crystal; space group; method; remark; total magnetic moment per formula unit [μB]
TaAlCo3Ni; R3m, #160; DFT (PBEsol); another spin order may be lower; 1.51
LuCuAs2; P4/nmm; DFT (r2SCAN); -; 0.00
CuGaSnSe4; I-4; hybrid DFT (HSE06); -; 0.00
Ca2VO4; Pbam, #55; r2SCAN+D3(BJ)-ATM; -; 1.00
Li8SnSi; I4_1/a, #88; DFT (r2SCAN); -; 0.00
Sr2CoTcO6; I4/m, #87; hybrid DFT (HSE06); not the ground state; 2.0
Sb2RuFeO6; Pmm2, #25; DFT (PBEsol); "doubtful; another spin order may be lower"; 3.31
K3U2VTe6; C2/m, #12; r2SCAN+rVV10; -; 8.00
TbCrB4; Pbam, #55; DFT (r2SCAN); 4f moments left out; 0.00
Co2TaAl; Fm-3m, #225; r2SCAN+rVV10; -; 2.0
beta-carborundum; -; r2SCAN+rVV10; -; 0.00
LiCu24Al7; Imm2; DFT (r2SCAN); -; 0.00
SrBiAlO4; Cm, #8; DFT (r2SCAN); -; 0.00
Mn2FeO3; P-3m1, #164; hybrid DFT (HSE06); -; 0.00
SrPdSc2O6; P6_3/mcm, #193; DFT (r2SCAN); -; 0.00
LaU2O6; P2_1, #4; r2SCAN+U; -; 3.00